Computed values

We ran HSE12s on SnZr2N (P63/mmc) and found that its unit-cell volume is 136.6 Å³ and its number of atoms in the cell is 8.